First-principles data

Q: What does r²SCAN+rVV10 give for P4/mcc TaTe4(100) on a Pnma Pd3B(110) substrate?
A: The interface separation energy is 1.52 J/m^2, the d_min (film–substrate) is 2.64 Å and the ΔΦ (film relative to the substrate) is -0.11 eV.

Task: estimate the r²SCAN+rVV10 result for P63/mmc PtSb(10-10) on a Fm-3m KH(100) substrate (remark: this method failed a lab check: work of separation).
Answer: interface separation energy 0.382 J/m^2

Task: estimate the r²SCAN+rVV10 result for P-6m2 WN(10-10) on a R-3m CdCN2(11-20) substrate, lattice match 3 (remark: this method failed a lab check: work of separation).
Answer: interface separation energy 0.847 J/m^2

Task: estimate the r²SCAN+rVV10 result for F-43m HfPdSn(110) on a Fm-3m RaF2(110) substrate.
Answer: interface separation energy 1.38 J/m^2, d_min (film–substrate) 2.00 Å and interface dipole Δ 1.59 eV

Task: estimate the r²SCAN+rVV10 result for Pm-3m LaMg(110) on a R3m InSe(0001) substrate (remark: this method failed a lab check: work of separation).
Answer: interface separation energy 1.52 J/m^2

Q: What does r²SCAN+rVV10 give for Fddd TiSi2(111) on a Pbam Bi2Al4O9(010) substrate (remark: this method failed a lab check: work of separation)?
A: The interface separation energy is 0.922 J/m^2.

Q: What does r²SCAN+rVV10 give for I-42d CuGaSe2(110) on a P-4m2 Ga2AsP(112) [zincblende (110)] substrate, lattice match 2?
A: The interface separation work (W_sep) is 1.45 J/m^2, the closest approach of atoms across the junction is 2.21 Å and the interface dipole Δ is 0.05 eV.

Task: estimate the r²SCAN+rVV10 result for I-43d Th3P4(100) on a Pm-3m SrTiO3(100) substrate.
Answer: interface separation energy 1.89 J/m^2, d_min (film–substrate) 2.35 Å and interface dipole Δ -0.39 eV

Task: estimate the r²SCAN+rVV10 result for Pnma ScAlO3(110) on a R-3m Th3N4(0001) substrate.
Answer: interface separation energy 1.54 J/m^2, d_min (film–substrate) 1.89 Å and interface dipole Δ 0.0307 eV

Q: What does r²SCAN+rVV10 give for P-4m2 CdZnTe2(100) [zincblende (110)] on a F-43m ZnSe(110) substrate?
A: The interface separation energy is 0.173 J/m^2, the d_min (film–substrate) is 2.73 Å and the interface dipole Δ is -0.214 eV.

Q: What does r²SCAN+rVV10 give for P21/c Pd7Se2(001) on F-43m AlSb(100) (remark: this method failed a lab check: work of separation)?
A: The interface separation energy is 2.49 J/m^2.

Q: What does r²SCAN+rVV10 give for Pnma Cr3C(001) on an I41/amd CaCrO4(110) substrate (remark: this method failed a lab check: work of separation)?
A: The interface separation energy is 2.68 J/m^2.

Task: estimate the r²SCAN+rVV10 result for P-4m2 Si3Ge(112) [diamond structure (110)] on an Amm2 BaTiO3(010) substrate.
Answer: interface separation energy 1.69 J/m^2, d_min (film–substrate) 1.70 Å and interface dipole Δ 1.59 eV

Task: estimate the r²SCAN+rVV10 result for Fm-3m Co2MnAl(100) on a Fm-3m SrS(100) substrate (remark: this method failed a lab check: work of separation).
Answer: interface separation energy 1.07 J/m^2

Task: estimate the r²SCAN+rVV10 result for Fm-3m NaCl(100) on a F-43m CdS(100) substrate.
Answer: interface separation energy 0.305 J/m^2, d_min (film–substrate) 2.75 Å and interface dipole Δ -0.424 eV

Task: estimate the r²SCAN+rVV10 result for P-3m1 Cs2PtC2(10-10) on Pnma SrCO3(100).
Answer: interface separation energy 0.21 J/m^2, d_min (film–substrate) 3.05 Å and interface dipole Δ -0.29 eV